{"formula": "TaRuSb", "sg": "F-43m", "xc": "DFT (PBEsol)", "isotope effect (κ_L,pure − κ_L,nat)/κ_L,nat (PBEsol, 300 K) [%]": 1.3}